{"compound": "tetragonal FePt2Zn", "space_group": "No. 123", "method": "DFT-LDA", "remark": "doubtful", "magnetocrystalline anisotropy (positive for an easy axis) [meV/atom]": 0.255, "magnetocrystalline anisotropy per volume (positive for an easy axis) [MJ/m³]": 3.071}